DFT results

compound & space group & theory & result \\
\hline
rhombohedral ordered CdS0.2Se0.2Te0.6 & #160 & PBEsol & conventional cell volume (hexagonal axes, 30 atoms) 932.2 Å³ \\
triclinic RbNbO3 & - & r2SCAN & unit cell volume (Z = 4) 349.4 Å³ \\
hexagonal Ba4Al3Si5 & #187 & r2SCAN & unit-cell volume (Z = 1) 325.0 Å³ \\
tetragonal WRuAl2 & #139 & SOGGA & unit-cell volume 114.9 Å³; number of formula units Z 2 \\
tetragonal NaAlO2 & #122 & r2SCAN & volume of the conventional unit cell 193.3 Å³; number of atoms in the cell 16 \\
tetragonal Rb3TaO8 & #121 & LDA & volume of the conventional unit cell 366.2 Å³; number of atoms in the cell 24 \\
hexagonal Ti6CuSn2 & #189 & r2SCAN+SOC & cell volume V (9 atoms) 159.4 Å³ \\
tetragonal V2IrCu & #123 & SG4 & cell volume V 52.17 Å³; number of formula units Z 1 \\
tetragonal Nb5Mo3 & #123 & PET-OMat-S (machine-learned potential) & volume of the conventional unit cell 138.1 Å³; number of formula units Z 1 \\
NaPbAs & P42/mmc & SevenNet-0 (machine-learned potential) & unit cell volume (Z = 2) 191.7 Å³; volume per atom 31.94 Å³ \\
monoclinic Y5Mo2O12 & #12 & PBE & volume of the unit cell (38 atoms) 508.4 Å³ \\
Ag2ZnSiSSe3 & Cm & PET-OMAD-S (machine-learned potential) & unit cell volume 725.7 Å³; number of atoms in the cell 32 \\
monoclinic In16Sn12Bi & #8 & r2SCAN & unit cell volume 1666 Å³; number of formula units Z 2 \\
orthorhombic Hf2O & #58 & PET-OMat-S (machine-learned potential) & unit cell volume 91.86 Å³; number of formula units Z 2 \\
cubic Te & #221 & PBEsol & volume of the unit cell 31.26 Å³; number of atoms in the cell 1; volume per atom 31.26 Å³ \\
trigonal EuAl2Ge2 & #164 & r2SCAN+rVV10 & volume of the unit cell 109.4 Å³; number of formula units Z 1 \\
tetragonal La2YAg3 & #123 & r2SCAN & unit cell volume (6 atoms) 158.3 Å³ \\
orthorhombic Na2Ca2SbAs & #25 & PBE & volume of the conventional unit cell 173.0 Å³; number of formula units Z 1; volume per atom 28.83 Å³ \\
hexagonal NiGe & #191 & r2SCAN & volume of the conventional unit cell (Z = 3) 83.46 Å³ \\
orthorhombic V5Mn6Ge & #65 & PET-OMat-S (machine-learned potential) & cell volume (Z = 2) 285.8 Å³ \\
tetragonal ZnTa2S6 & #136 & r2SCAN & cell volume V (18 atoms) 367.3 Å³ \\
hexagonal ScPdSn & #189 & r2SCAN & conventional cell volume 174.9 Å³; number of formula units Z 3 \\
monoclinic Tl3HoSe3 & #11 & r2SCAN+rVV10 & volume of the unit cell 433.6 Å³; number of formula units Z 2 \\
rhombohedral ScZr6Pb2C6 & #166 & r2SCAN & volume of the unit cell (hexagonal axes) 704.7 Å³; number of atoms in the cell 45 \\
ζ-Fe2N-type V2C & - & r2SCAN & unit cell volume (12 atoms) 129.6 Å³ \\
trigonal ordered Ta0.5Nb0.5N & #156 & PET-OMat-S (machine-learned potential) & unit cell volume 53.60 Å³; number of atoms in the cell 4 \\
BaMgAgGe2 & I-4m2 & PET-OMAD-S (machine-learned potential) & unit cell volume (10 atoms) 228.9 Å³ \\
hexagonal ordered KBeP0.5As0.5 & #187 & N12 & volume of the unit cell (6 atoms) 126.3 Å³ \\
tetragonal GeZnO2 & #99 & LDA & volume of the unit cell (12 atoms) 168.1 Å³ \\
cubic RuPtAgAl & #216 & PBEsol & unit-cell volume 233.5 Å³; number of atoms in the cell 16 \\
cubic HfRuNiAl & #216 & SCAN & volume of the unit cell (Z = 4) 227.9 Å³ \\
tetragonal ZrTiSi & #129 & r2SCAN & cell volume (Z = 2) 106.3 Å³ \\